Calculated properties

Crystal; Symmetry; System; Functional; Remark; Result
Ag2AlF5; -; film, in (010) orientation,, film thickness ~14 Å, plane indexed on the ordered lattice, H replacing the outermost F atoms; PBEsol+D3; -; ionization energy 5.72 eV
sodalite-type Mg4P6N12S(211) surface; -; a half-occupied layer of N termination above 2 P, from the bulk band edges; r2SCAN meta-GGA; -; surface ionization energy 7.33 eV
monoclinic ordered Hf0.8Zr0.2S0.8Se1.2; Cm; two-dimensional structure, 1 monolayer; HSE06+D3(BJ); -; surface ionization energy 6.35 eV
α-TeO2; P41212; (100) surface, ending in Te over O, from the bulk band edges; HSE06 hybrid DFT; -; surface ionization energy 6.47 eV
1T-hafnium(IV) selenide; -; two-dimensional structure, 1 monolayer; LDA+SOC; -; surface ionization energy 5.55 eV
monoclinic GaAlTe3(010) surface; Cc; 18.9 Å thick layer; HLE17; -; surface ionization energy 6.20 eV
BaMg2Sb2; I4/mmm; (101) surface, ending in half a plane of Ba over Mg, from the bulk band edges; r²SCAN+rVV10; -; surface ionization energy 2.83 eV
HfSSe; -; two-dimensional structure; r²SCAN+rVV10; doubtful; ionization energy 6.86 eV
cubic LaNiSb(111) surface; F-43m; a half-occupied layer of La termination above Sb, from the bulk band edges; HSE06 hybrid DFT; -; surface ionization energy 2.11 eV
cubic Ba2BiScO6(100) surface; Fm-3m; BiScO4 termination above Ba2O2, from the bulk band edges; r2SCAN meta-GGA; -; surface ionization energy 5.84 eV
AlV3O9; C2/c; (10-1) surface, ending in O over O, from the bulk band edges; r2SCAN meta-GGA; -; surface ionization energy 9.27 eV
rhombohedral NaAcPo2(10-10) surface; R-3m; 8.3 Å thick layer; HSEsol; -; surface ionization energy 4.71 eV
TiS2; C2/m; sheet, 2 layers; r²SCAN-L; -; surface ionization energy 5.93 eV
Be2PoTe; I-42d; (110) surface; r²SCAN+rVV10; -; surface ionization energy 5.20 eV
monoclinic Cu2CdSiTeS3(110) surface; Cm; a half-occupied layer of Cd termination above S, from the bulk band edges; HSE06 hybrid DFT; -; surface ionization energy 5.77 eV
calcite CaCO3; R-3c; (10-14) surface; r²SCAN+rVV10; -; surface ionization energy 6.05 eV